Calculated properties

Formula; Space group; Method; Remark; Result
Au7Hg; I4/mmm; revTPSS; -; total magnetic moment per formula unit 0.00 μ_B
tetragonal Co₂YP₂; P4/nmm; r2SCAN meta-GGA; -; magnetic moment per formula unit 0.76 μB
orthorhombic CuCr₂S₄ (copper thiochromite); Pnnm; DFT (PBE); -; magnetic moment 0.00 μB/formula unit
monoclinic Be₈Zn₂PoTe₉; Cm; r2SCAN+rVV10; -; net moment 0.00 μB/formula unit
hexagonal In₃Co₂Nb₃; P6̄2m; DFT-LDA; another spin order may be lower; net moment per formula unit 1.32 μB
trigonal Pb₃CdMg₅; P3m1; r2SCAN meta-GGA; -; total magnetic moment per formula unit 0.00 μ_B
orthorhombic Cs₂CrCl₄ (dicesium chromium tetrachloride); Cmce; PBE+U; the magnetic order is undecided; total spin moment 4.00 μB/formula unit
tetragonal Ir₄Fe₃Si; I4/mmm; HSE06 hybrid DFT; -; net moment 0.00 μB/formula unit